CdSn₃O₄ (Amm2) by DFT (LDA) => volume 16 Å³ per atom
Ti2ZnN (Cmcm), (010) surface by r2SCAN+rVV10 => work function 4.8 eV
monoclinic BiSrO₃ by DFT-HSE06 => calculated band gap 1.2 eV
Pd3Te2 (Cmcm), (100) surface, ending in Pd3Te2 over Pd3Te2 by DFT-r2SCAN => tensile surface stress averaged over directions -0.1 N/m
FeKCsCl₄ (P2₁) by DFT-HSE06 => calculated least direct gap 3.65 eV
Pd₂PtSc (P4/mmm) by rev-vdW-DF2 => formation energy -1.0 eV per atom
Hf2ZrIr3 (Cmmm) by DFT-r2SCAN => field gradient Vzz (Zr) -3.91 ×10²¹ V/m², field gradient's asymmetry (Zr) 0.49
InGaCr2O6 (R3) by r2SCAN+U => quadrupole coupling size (Ga) 12.4 MHz, highest NQR line (Ga) 6.18 MHz
BiLa₂Sb₄ (P4̄m2) by r2SCAN+rVV10 => band centre from the Fermi level (filled shells, Bi 6p) -3.24 eV, electrons per atom (filled shells, Sb 5s) 1.6, band centre from the Fermi level (filled shells, Sb 5s) -9.20 eV, electrons per atom (filled shells, Sb 5p) 3.4, band centre from the Fermi level (filled shells, Sb 5p) -2.56 eV
RuAsTe (P2₁/c) by DFT-r2SCAN => volume 20 Å³ per atom
LiGaO2 (Pna21) by r2SCAN+D3 => formation energy -2.3 eV per atom
Hf₀.₅₃Lu₀.₄₇Ox glass by r2SCAN+rVV10 (remark: a learned potential made the glass) => density 9.34 g/cm³
SnTi₄O₁₀ (P1̄) by py-sc-fermi, on r2SCAN's energies with HSE06's band edges => Fermi level at 300 K, above the valence-band top 0.81 eV, log10 of the free holes per cm³ at 300 K 6.3
Ag5Al6 (C2/m) by isotropic Eliashberg theory in r2SCAN => superconducting temperature by isotropic Eliashberg theory in r2SCAN, with any correction for spin-orbit coupling 0.2 K
BiAsO₃ (P2₁/c) by an optimally tuned hybrid with spin-orbit coupling => calculated band gap 3.8 eV
H₅NBr₂ (Imm2) by vdW-DF3-opt2 (remark: without LO-TO splitting) => highest zone-center phonon 3170 cm⁻¹